DFT results

formula; symmetry; functional; net moment [μB per formula unit]
BiPO4; P3221; r2SCAN; 0.00
Cu2CdGeTeS3; Cm; r2SCAN+rVV10; 0.00
K6MgSi8; Pa-3, #205; r2SCAN; 0.00
EuNiIr; P4122, #91; r2SCAN; 6.6
PtGeP; P21/c, #14; r2SCAN; 0.00
Hg2InBi5; Cm; r2SCAN+rVV10; 0.00
ThMn2Al3; P6/mmm, #191; PBE; 0.00
KYZrS4; P21/m, #11; r2SCAN+rVV10; 0.00
K6Co2O5; P42/mnm; r2SCAN; 0.00
AgCrF5; C2/c, #15; r2SCAN; 4.00
Ni2TiSn; Fm-3m; rev-vdW-DF2; 0.00
NaGaSe2; I4/mcm; HSE06+D3; 0.00